First-principles data

KHF2 [C2/m] (on the lattice of TlHF2) was studied in PBEsol, where its Debye temperature derived from elastic moduli equals 249.5 K.
Within PBEsol, BaNb2O6 [C2/m] is found to have a Debye temperature derived from elastic moduli of 379.8 K.